DFT results

Crystal	Symmetry	Functional	Result
orthorhombic LaCuO<sub>3</sub>	Pbcm, #57	DFT (r2SCAN)	principal EFG component V<sub>zz</sub> at the La site -7.44 ×10²¹ V/m²; La quadrupolar asymmetry parameter η<sub>Q</sub> 0.13; magnitude of e²qQ/h at the La site 37.1 MHz; highest zero-field quadrupole resonance frequency of the La nuclei 7.93 MHz; principal EFG component V<sub>zz</sub> at the Cu site -9.68 ×10²¹ V/m²; Cu quadrupolar asymmetry parameter η<sub>Q</sub> 0.06
UCu4Al8	I4/mmm	DFT (r2SCAN)	principal EFG component V<sub>zz</sub> at the Cu site -2.57 ×10²¹ V/m²; Cu quadrupolar asymmetry parameter η<sub>Q</sub> 0.82; magnitude of e²qQ/h at the Cu site 13.7 MHz; highest zero-field quadrupole resonance frequency of the Cu nuclei 7.58 MHz